PbI2 (Pnma) was studied in r²SCAN+rVV10, where its unit-cell volume equals 458.4 Å³ and its number of atoms in the cell equals 12. Within DFT-PBEsol, Cd3SnTe4 (I-42m) is found to have a cell volume (Z = 2) of 588.0 Å³.